Computed values

## PuFeKS3 (#11)
r²SCAN+rVV10 results
unit-cell volume: 305.0 Å³
number of formula units Z: 2

## IrLi2I6 (#162)
HSE06+D3(BJ) results
unit-cell volume (Z = 1): 256.5 Å³
volume per atom: 28.51 Å³

## Hf3O5 (#4)
DFT-r2SCAN results
unit-cell volume (80 atoms): 980.0 Å³

## Sc3As2S (#71)
r²SCAN+rVV10 results
unit-cell volume (Z = 2): 232.9 Å³

## Al2AuCu3Zr2 (#156)
DFT-r2SCAN results
unit-cell volume (Z = 1): 128.7 Å³

## GaPdNd (#62)
DFT-r2SCAN results
unit-cell volume (12 atoms): 250.3 Å³

## Ru4Pb3Si (R3)
PET-OMat-S (machine-learned potential) results
unit-cell volume (hexagonal axes): 433.6 Å³
number of atoms in the cell: 24

## InWN2 (P63/mmc)
SevenNet-l3i5 (machine-learned potential) results
unit-cell volume: 92.12 Å³
number of atoms in the cell: 8

## Ga2Al4FeSc2 (#139)
MS-PBEl results
unit-cell volume (18 atoms): 313.6 Å³

## Ni2Mg3La4 (#10)
r²SCAN+rVV10 results
unit-cell volume (9 atoms): 239.8 Å³

## SiGeC2 (#123)
GFN1-xTB (tight binding) results
unit-cell volume (4 atoms): 39.44 Å³
volume per atom: 9.860 Å³

## KCaBi (P4/nmm)
DFT-PBE results
unit-cell volume: 249.7 Å³
number of atoms in the cell: 6